At the PBE level, MoWO6 (P4mm) shows a unit cell volume of 114.9 Å³ and a number of atoms in the cell of 8.
At the r²SCAN+U level, Mg2NiWO6 (P2_1/c) shows a cell volume (20 atoms) of 202.8 Å³ and a volume per atom of 10.14 Å³.
At the PET-OMat-S (machine-learned potential) level, BaAu2Al3 (C2/m) shows a volume of the conventional unit cell (24 atoms) of 545.7 Å³.
At the r2SCAN level, zinc-blende MnS shows a unit cell volume of 170.2 Å³ and a number of atoms in the cell of 8.
According to PBE, AgAl3 (Cmmm) has a unit cell volume (Z = 2) of 134.3 Å³.
At the PBE level, Hf2Nb3C3Te4 (P3m1) shows a volume of the conventional unit cell (12 atoms) of 250.0 Å³.
At the r²SCAN+rVV10 level, CsSiPTe (C2) shows a unit cell volume of 1038 Å³ and a number of formula units Z of 8.
At the PBEsol level, Ta2MoCN2 (Amm2) shows a unit cell volume (12 atoms) of 134.1 Å³.
According to HSEsol, MgTiZnGa (Pmmm) has a unit-cell volume of 62.76 Å³, a number of formula units Z of 1 and a volume per atom of 15.69 Å³.
At the HSE06 level, PdNi2Zn (P4/mmm) shows a volume of the conventional unit cell of 52.85 Å³ and a number of atoms in the cell of 4.
According to r2SCAN, Cu2ZnSnTe2Se2 (C2) has a unit-cell volume (Z = 2) of 412.5 Å³.
According to MACE-MPA-0 (machine-learned potential), Ni3Fe (R-3m) has a volume of the unit cell (hexagonal axes, 12 atoms) of 134.1 Å³ and a volume per atom of 11.17 Å³.
According to PBEsol, Si3As4 (I-43d) has a cell volume V (28 atoms) of 573.1 Å³.
According to r2SCAN, LiPaO3 (Cmcm) has a unit cell volume (Z = 4) of 230.4 Å³.
At the HSE06 level, ZrAuAl (Amm2) shows a unit cell volume (6 atoms) of 110.4 Å³.
At the rVV10 level, MnAl2O4 spinel shows a volume of the conventional unit cell of 570.1 Å³ and a number of formula units Z of 8.